First-principles data

We ran r2SCAN on Sr₂Ca(AsO₄)₂ [R3̄m] (remark: has imaginary modes) and found that its electronic part of the relative permittivity (ε_el) is 3.17, its refr. index is 1.78, its birefringence δ is 0.020, its reflectivity below the band gap is 0.079, its electronic polarizability volume is 17.7 Å³ per formula unit and its ω_LO,max is 978 cm-1.
We ran r2SCAN on Bi₂(SO₄)₃ [C2/c] and found that its electronic part of the relative permittivity (ε_el) is 3.21, its ε_ion is 16.2, its refr. index is 1.79, its birefringence δ is 0.075, its reflectivity below the band gap is 0.080 and its electronic polarizability volume is 24.6 Å³ per formula unit.
We ran r2SCAN and r2SCAN+rVV10 on BaTbAgTe3 [Cmcm] and found that its electronic part of the relative permittivity (ε_el) is 7.98, its ε_ion is 7.97, its refr. index is 2.82, its birefringence δ is 0.168, its reflectivity below the band gap is 0.228 and its electronic polarizability volume is 32.1 Å³ per formula unit.
We ran HSE06 on Cu₂InO₄ [I4₁/a] and found that its electronic part of the relative permittivity (ε_el) is 6.48, its refr. index is 2.55, its birefringence δ is 0.356, its reflectivity below the band gap is 0.190 and its electronic polarizability volume is 11.1 Å³ per formula unit.